Calculated properties

1. Ti4KCl11 (P1, No. 1): r2SCAN+U volume per atom 25.6 Å³/atom
2. V<sub>3</sub>C (Pnma): DFT (PBEsol) volume per atom 10.8 Å³/atom
3. TiVS<sub>2</sub> (P312): DFT (PBEsol) volume per atom 13.5 Å³/atom
4. RbYbSe2 (R-3m), -0.5% biaxial strain in the (0001) plane: HSE06 hybrid DFT (remark: doubtful: two programs disagree under PBEsol) volume per atom 29.4 Å³/atom